Computed values

At the r2SCAN level, tetragonal LaNiGeN in P4/nmm shows a ρ$_{calc}$ of 7.36 g/cm³.

According to r2SCAN, orthorhombic lanthanum magnesium germanide LaMgGe in Cmcm has a ρ$_{calc}$ of 4.53 g/cm³, an energy relative to competing phases of 301 meV atom⁻¹, a cohesive energy (E$_{coh}$) of 3.59 eV atom⁻¹ and a N(E$_{F}$) of 0.53 per eV per atom.

According to r2SCAN, ErFe8Al4 intermetallic in #139 has a ρ$_{calc}$ of 6.64 g/cm³, an energy relative to competing phases of 70 meV atom⁻¹ and a N(E$_{F}$) of 0.59 per eV per atom.

According to HSE06, YLuNb2O8 in C2 (1 + 1 superlattice) has a ρ$_{calc}$ of 6.623 g/cm³, a mean nearest-neighbour (NN) spacing of 1.940 Å, a lattice constant a of 7.012 Å, a b lattice parameter of 10.92 Å, a unit-cell parameter c of 5.055 Å and a conventional-cell β of 131.6 degrees.

According to r2SCAN+rVV10, tetragonal SrCa$_{3}$Al$_{2}$Ge$_{2}$O$_{12}$ in P$\bar{4}$m2 has a ρ$_{calc}$ of 4.77 g/cm³, an energy relative to competing phases of 100 meV atom⁻¹, a cohesive energy (E$_{coh}$) of 5.66 eV atom⁻¹ and a N(E$_{F}$) of 0.39 per eV per atom.

According to r2SCAN, hexagonal hafnium zirconium iron selenide Hf$_{3}$Zr$_{3}$FeSe$_{2}$ in P$\bar{6}$2m (superlattice with 1/1 periodicity) has a ρ$_{calc}$ of 9.931 g/cm³, a mean nearest-neighbour (NN) spacing of 2.714 Å, a lattice constant a of 7.512 Å, a unit-cell parameter c of 3.500 Å, an average distance d$_{avg}$ from Hf to the 2 nearest atoms of 2.528 Å and an average distance d$_{avg}$ from Zr to the 2 nearest atoms of 2.862 Å.

At the r2SCAN+rVV10 level, orthorhombic thorium scandium phosphide ThSc$_{3}$P$_{4}$ in Cmmm shows a ρ$_{calc}$ of 4.98 g/cm³, an energy relative to competing phases of 32 meV atom⁻¹, a cohesive energy (E$_{coh}$) of 5.83 eV atom⁻¹ and a N(E$_{F}$) of 0.22 per eV per atom.

According to r2SCAN, rhombohedral BaLaMgAuO$_{6}$ in R3 has a ρ$_{calc}$ of 7.59 g/cm³, an energy relative to competing phases of 72 meV atom⁻¹ and a cohesive energy (E$_{coh}$) of 5.02 eV atom⁻¹.